Calculated properties

## GaPdRuMn in F-43m, no. 216
r2SCAN results
E_above_hull: 43 meV per atom
cohesive energy (E_coh): 4.55 eV atom⁻¹
total DOS at the Fermi energy: 0.54 per eV per atom
unrenormalized Sommerfeld coefficient γ0: 5.12 mJ/(mol K²)
density: 9.89 g/cc

## CaYRhGa in Amm2
r2SCAN results
E_above_hull: 81 meV per atom
cohesive energy (E_coh): 4.27 eV atom⁻¹
total DOS at the Fermi energy: 0.65 per eV per atom
unrenormalized Sommerfeld coefficient γ0: 6.16 mJ/(mol K²)
density: 5.38 g/cc